* GdCrI6 [C2]: r2SCAN+U+rVV10 mean net atomic charge of Gd from Bader analysis 1.86 e, mean net atomic charge of Cr from Bader analysis 1.26 e, mean net atomic charge of I from Bader analysis -0.52 e
* perovskite-type ErRh₃B: r2SCAN CIELAB lightness L* 79, a* (CIELAB colour) 3, CIE 1976 b* coordinate -7, C* 8
* Zn₃STe₂ [P6₃mc, no. 186]: r2SCAN+SOC harmonic mean of the directional hole effective masses 0.245 m₀
* AgZn₂InS₄ [I4̄2m, no. 121]: r2SCAN root-mean-square displacement of Ag along one axis at 0 K 0.052 Å, root-mean-square displacement of Zn along one axis at 0 K 0.049 Å, root-mean-square displacement of In along one axis at 0 K 0.041 Å, root-mean-square displacement of S along one axis at 0 K 0.051 Å
* Tl₂Ni₂TeO₆ [C2/m, no. 12]: r2SCAN+U magnetic moment per atom 0.00 Bohr magnetons per atom
* P6/mmm AlB₂(101̄1)/C2/m Al₂O₃(100) junction: r2SCAN+rVV10 shortest nearest-neighbor distance across the interface 1.94 Å, interface dipole potential 1.10 eV
* KAlVBr₆ [P3̄1c, no. 163]: r2SCAN+U+rVV10 energy above the convex hull 69 meV atom⁻¹, mass density 3.64 g cm⁻³
* Hf₃Zr₃GeSb₂ [P6̄2m, no. 189]: r2SCAN per-atom electron population of the occupied Hf(5d) states 3.2, centre of gravity of the occupied Hf 5d states with respect to the Fermi energy -2.11 eV, per-atom electron population of the occupied Zr(4d) states 3.2, centre of gravity of the occupied Zr 4d states with respect to the Fermi energy -2.19 eV, per-atom electron population of the occupied Ge(4s) states 1.3, centre of gravity of the occupied Ge 4s states with respect to the Fermi energy -9.54 eV
* Fe₈Ag [I4/mmm, no. 139]: SevenNet-l3i5 (machine-learned potential) average volume per atom 12.0 Å3/atom
* non-crystalline C₀.₆₆H₀.₃₄ (density 1.743 g/cm³): r2SCAN+rVV10 (remark: a learned potential made the glass; this method failed its lab check; its conductivities tend to be low) Allen-Feldman thermal conductivity at room temperature 0.970 W/(m·K), thermal diffusivity α at room temperature 0.580 mm²/s
* CoNi2Cu3Sn6 [R-3]: MACE-MPA-0 (machine-learned potential) polycrystalline shear modulus in the Voigt-Reuss-Hill approximation 36.22 GPa, isotropic Young's modulus in the Voigt–Reuss–Hill (VRH) scheme 95.60 GPa, frequency of the highest optical mode at Γ in the computed cell 215.3 1/cm, mixing energy relative to NiCuSn₂ and CoCuSn₂ in the P3̄m1 structure -3.503 meV atom⁻¹, VRH Poisson's ratio 0.320, isotropic aggregate VP 4.087 km/s
* palladium trifluoride [P321, no. 150]: r2SCAN ρλ product along the least favorable axis 57.9 ×10⁻¹⁶ Ω m², transport spin polarisation -100 %
* SrGaSbO₅ [C2/c, no. 15], p-type transport: r2SCAN + SOC thermopower at 600 K for a doping level of 1e+18 cm⁻³ 771 μV/K, thermopower at 600 K for a doping level of 1e+19 cm⁻³ 573 μV/K, thermopower at 600 K for a doping level of 1e+20 cm⁻³ 374 μV/K, thermopower at 600 K for a doping level of 1e+21 cm⁻³ 176 μV/K
* La₃ZrZn₄ [P4/mmm, no. 123]: r2SCAN volume dependence of the magnetic moment, ∂ln m/∂ln V 5.33, bulk modulus under hydrostatic loading 56.4 GPa
* TiCuSn₂ [P4/nmm, no. 129]: r2SCAN plasma energy 3.78 eV, rms electron group velocity at EF 3.88 ×10⁵ m/s, resistivity–mean free path product (ρλ) 14.3 ×10⁻¹⁶ Ω m², plasma frequency along the direction where it is lowest 3.10 eV, largest principal plasma frequency 4.08 eV, product of bulk resistivity and mean free path (ρ0λ) along the optimal axis 12.7 ×10⁻¹⁶ Ω m²
* NaMn(CO3)2 [P-1]: r2SCAN + SOC manganese orbital moment m_orb for the [0.88 1 0.49] spin direction -0.024 Bohr magnetons
* W₃MoSi₈ [Cmmm, no. 65], +2.4% (010) biaxial strain: PET-MAD-S 1.6 (machine-learned potential) total energy per atom referenced to zero strain 20.96 meV atom⁻¹, mean in-plane stress (negative in compression) 10.04 GPa
* zinc-blende SiGe [F-43m], interstitial H next to interstitial O, an ordered alloy: HSE06 (+/-) transition level above the valence band 0.67 eV, (+/-) transition level below the conduction band 0.42 eV
* PtGaTaO₆ [P4₂nm, no. 102], temperature: 600 K: r2SCAN κL 6.6 W/(m·K), isotopically pure κph 6.6 W/(m·K), lattice thermal conductivity of a polycrystal with 100 nm grains 4.6 W/(m·K), lattice thermal diffusivity 1.9 mm²/s, constant-volume heat capacity 3.48 MJ/(m³ K), anharmonic linewidth/frequency (heat-capacity-weighted, %) 3.0
* HfO2, Ti migration by the interstitial mechanism, polar orthorhombic, charge +2, unpaired electrons: 2: RPA+ on r2SCAN's orbitals (remark: r2SCAN's barrier changed by +0.40 eV from the smaller supercell to the larger, so it may not be converged in the cell's size; If the spin changes on the way, to 0 unpaired electrons, the barrier in r2SCAN could be as low as 2.57 eV; this method missed its lab check) migration energy barrier in the [0 0 1] direction 2.78 eV
* Ni₄B₂S₆O₂₅ [P3̄, no. 147]: r2SCAN+U magnetic moment per atom 0.22 Bohr magnetons per atom
* MgV₅O₁₀ [P1, no. 1]: r2SCAN+U 300 K effective density of valence-band states NV 1.1e+20 cm⁻³, energy separation to the next valence band of the same spin 0.38 eV, energy offset to the valence-band maximum of the other spin channel 2.46 eV
* 1T-zirconium disulfide: r2SCAN + SOC (remark: The undoped crystal's own electrons and holes change the coefficient by 10 μV/K or more up to 10¹⁸ per cm³ at 900 K, and the second set's often at heavier doping and lower temperature too. Those values hang on the gap, and on giving electrons and holes the same relaxation time. r2SCAN usually makes a gap too narrow. HSE06 gives these bands a gap of 1.66 eV) a-axis Seebeck coefficient αa (undoped, T = 600 K) -697 μV/K, a-axis Seebeck coefficient αa (undoped, T = 900 K) -432 μV/K, undoped thermopower at 600 K with ∇T along c 870 μV/K, undoped thermopower at 900 K with ∇T along c 636 μV/K
* Sr₃Pt₂Sn₇ [Cmmm, no. 65]: r2SCAN ρλ product along the least favorable axis 36.0 ×10⁻¹⁶ Ω m²